First-principles data

1. Rb2C6O4Br2·2H2O [P21/c], (011) surface, ending in H over Rb: r²SCAN+rVV10 filled surface states above valence top 0.27 eV, empty surface states below conduction bottom 0.14 eV, tensile surface stress averaged over directions 0.1 N/m
2. TlNO3-III(100) surface, 2 O termination above N: DFT (r2SCAN) filled surface states above valence top 0.22 eV, tensile surface stress averaged over directions 0.3 N/m